Computed values

We ran hybrid DFT (HSE06) on GaAlAsSb (Pmm2) and found that its theoretical band gap is 0.8 eV. We ran hybrid DFT (HSE06) on UP2O8I (C2/m, no. 12) and found that its theoretical band gap is 2.0 eV. When Sr<sub>2</sub>V<sub>3</sub>O<sub>18</sub>Se<sub>5</sub> (Pnma) is calculated with r²SCAN0, the theoretical band gap is 5.3 eV. We ran r²SCAN+rVV10 on PdPTe (Pbcn) and found that its theoretical band gap is 0.5 eV. We ran DFT (LDA) on CuAuCa<sub>4</sub> (I422) (ε<sub>biax</sub> = -2% in the (001) plane) and found that its theoretical band gap is 0.0 eV. We ran hybrid DFT (HSE06) on Zn4SSeTe2 (Cm) (-1.5% uniaxial strain along [010]) and found that its theoretical band gap is 1.3 eV. When Al<sub>2</sub>W<sub>6</sub>C<sub>5</sub> (P6<sub>3</sub>/mmc) is calculated with DFT (r2SCAN), the theoretical band gap is 0.0 eV. We ran DFT (r2SCAN) on Cr<sub>4</sub>GeC<sub>2</sub>As (P-6m2) and found that its theoretical band gap is 0.0 eV. When Al<sub>2</sub>MoTi<sub>5</sub>C<sub>4</sub> (P-3m1) is calculated with hybrid DFT (HSE06), the theoretical band gap is 0.0 eV. We ran hybrid DFT (HSE06) on CuCd2GaSe4 (Pmn21) and found that its theoretical band gap is 1.4 eV. When C<sub>4</sub>H<sub>5</sub>N<sub>2</sub>O<sub>3</sub>P (P2<sub>1</sub>/c) (at p = 4 GPa) is calculated with r²SCAN+D3(BJ), the theoretical band gap is 2.7 eV. We ran HISS on Cu<sub>2</sub>Nb<sub>2</sub>Sr (I4/mmm) (keeping the SrNb<sub>2</sub>Ir<sub>2</sub> lattice) and found that its theoretical band gap is 0.0 eV.